{"formula": "AlGaS3", "sg": "Pmm2, no. 25", "xc": "HSE06", "unit cell volume (Z = 2) [Å³]": 222.0}
{"formula": "Ta2V2WMo", "sg": "P4mm, no. 99", "xc": "LDA", "unit cell volume [Å³]": 89.55, "number of formula units Z": 1, "volume per atom [Å³]": 14.93}
{"formula": "GaBNP", "sg": "P-6m2, no. 187", "xc": "r2SCAN+D3(BJ)", "unit cell volume (4 atoms) [Å³]": 66.04}
{"formula": "scheelite SrWO4", "xc": "PBE", "unit cell volume [Å³]": 366.1, "number of formula units Z": 4}
{"formula": "PtAg5", "sg": "P-6m2, no. 187", "xc": "LDA", "unit cell volume [Å³]": 94.41, "number of formula units Z": 1}
{"formula": "CoWP", "sg": "Pnma, no. 62", "xc": "PW91", "unit cell volume (Z = 4) [Å³]": 148.1}
{"formula": "NbVN2", "sg": "P-6, no. 174", "xc": "vdW-DF2", "unit cell volume [Å³]": 125.4, "number of formula units Z": 3, "volume per atom [Å³]": 10.45}
{"formula": "K2CdThTe4", "sg": "P2/m, no. 10", "xc": "PET-MAD-S 1.6 (machine-learned potential)", "unit cell volume [Å³]": 290.2, "number of formula units Z": 1, "volume per atom [Å³]": 36.28}
{"formula": "AuPtCd2Pb2", "sg": "F222, no. 22", "xc": "PBE", "unit cell volume [Å³]": 561.8, "number of formula units Z": 4}
{"formula": "ordered Hf0.5Zr0.5O2", "sg": "Cmmm, no. 65", "xc": "LDA", "unit cell volume (12 atoms) [Å³]": 146.1}
{"formula": "CdInSbS", "sg": "Cm, no. 8", "xc": "optPBE-vdW", "unit cell volume [Å³]": 254.3, "number of formula units Z": 2}
{"formula": "CoTiSn", "sg": "P63/mmc, no. 194", "xc": "PET-OMat-S (machine-learned potential)", "unit cell volume (6 atoms) [Å³]": 94.21}
{"formula": "VNi6In", "sg": "P4/mmm, no. 123", "xc": "MACE-MPA-0 (machine-learned potential)", "unit cell volume (Z = 1) [Å³]": 96.82}
{"formula": "AlBN2", "sg": "P-6m2", "xc": "PBE+D3(BJ)", "unit cell volume (4 atoms) [Å³]": 44.57}
{"formula": "CsNa5S3", "sg": "P4/nmm", "xc": "r2SCAN", "unit cell volume [Å³]": 456.8, "number of formula units Z": 2}
{"formula": "SiSe2", "sg": "I-42d", "xc": "PBE+D3(BJ)", "unit cell volume [Å³]": 299.4, "number of formula units Z": 4}
{"formula": "Rb3Co2Nb3O12", "sg": "P-62m, no. 189", "xc": "PBE+U", "unit cell volume (20 atoms) [Å³]": 320.4}
{"formula": "Na3Lu5Ag2O10", "sg": "R-3m", "xc": "r2SCAN", "unit cell volume (hexagonal axes, Z = 3) [Å³]": 846.6}
{"formula": "AgIn5Se8", "sg": "C2, no. 5", "xc": "r2SCAN+rVV10", "unit cell volume [Å³]": 793.0, "number of atoms in the cell": 28, "volume per atom [Å³]": 28.32}
{"formula": "PNO2F6", "sg": "C2/m, no. 12", "xc": "rev-vdW-DF2", "remark": "doubtful", "unit cell volume (20 atoms) [Å³]": 235.2}
{"formula": "delta3-MoN", "xc": "PBEsol", "unit cell volume (Z = 8) [Å³]": 156.9}
{"formula": "karrooite (MgTi2O5)", "xc": "rigid-ion Morse (force field)", "unit cell volume (Z = 4) [Å³]": 372.8}
{"formula": "CuTiTeO5", "sg": "P-1, no. 2", "xc": "r2SCAN+rVV10", "unit cell volume (16 atoms) [Å³]": 189.4}
{"formula": "NbN", "sg": "P63mc, no. 186", "xc": "RPBE", "unit cell volume [Å³]": 53.64, "number of atoms in the cell": 4}